First-principles data

Compound & Symmetry & System & Functional & Result \\
\hline
AgSbTeSe & P4/mmm & - & r2SCAN+rVV10 & bulk elastic modulus 67 GPa \\
ZnGaAlO4 & Imma & - & r2SCAN meta-GGA & mass density 5.44 g/cc; E_compound − E_competing phases 8 meV atom⁻¹; cohesion energy 5.20 eV per atom \\
Sr2NiGa5Si & Amm2 & - & r2SCAN meta-GGA & mass density 5.61 g/cc; E_compound − E_competing phases 58 meV atom⁻¹; cohesion energy 3.49 eV per atom; N(EF) 0.34 per eV per atom \\
chalcopyrite zinc tin nitride & - & pressurized to 7.5 GPa & SevenNet-l3i5+D3(BJ) (machine-learned potential) & minimum optical phonon frequency ω_min at the Γ point (imaginary modes negative) 132.3 cm-1 \\